Calculated properties

- PtMoO4 (space group C2/c): DFT-r2SCAN formation energy per atom -1.47 eV atom⁻¹
- Ba4In2O (space group P21/m): DFT-r2SCAN formation energy per atom -1.11 eV atom⁻¹
- VPdPt4 (space group C2/m): r²SCAN+SOC (remark: doubtful: it includes the strain energy of another functional's geometry) formation energy per atom -0.30 eV atom⁻¹
- monoclinic Mg4CdSnS6 (space group P2/m): PET-OMat-S (machine-learned potential) formation energy per atom -1.07 eV atom⁻¹
- Ti2S3Se (space group P3m1): rev-vdW-DF2 formation energy per atom -1.26 eV atom⁻¹
- orthorhombic Sr3PtAl2InSn2 (space group Amm2): rMS-RPBEl (remark: doubtful: it includes the strain energy of another functional's geometry) formation energy per atom -0.55 eV atom⁻¹
- monoclinic Ca8Pt2Zn (space group Cm): DFT-r2SCAN formation energy per atom -0.45 eV atom⁻¹
- tetragonal Mn5Ga2Al (space group I4/mmm): DFT-PBEsol (remark: not the ground state) formation energy per atom -0.09 eV atom⁻¹
- tetragonal CoNi3Se2S2 (space group P-42m), 2 + 2 superlattice: r²SCAN+rVV10 formation energy per atom -0.37 eV atom⁻¹
- rhombohedral GdNi4Ga2Al (space group R-3m): DFT-r2SCAN formation energy per atom -0.50 eV atom⁻¹
- tetragonal Sc3TaRu4 (space group I4/mmm): DFT-r2SCAN formation energy per atom -0.66 eV atom⁻¹
- monoclinic AgHg2InS4 (space group Cm): DFT-PBEsol formation energy per atom -0.28 eV atom⁻¹
- Hf6CuTe2 (space group P-62m): r²SCAN+SOC (remark: doubtful: it includes the strain energy of another functional's geometry) formation energy per atom -0.41 eV atom⁻¹
- hexagonal MoSiC2 (space group P63mc): SCAN formation energy per atom 0.27 eV atom⁻¹
- Sr5ZnNb36O96 (space group C2): DFT-r2SCAN formation energy per atom -2.93 eV atom⁻¹
- orthorhombic YScN2 (space group Cmmm): DFT-HSE06 formation energy per atom -1.89 eV atom⁻¹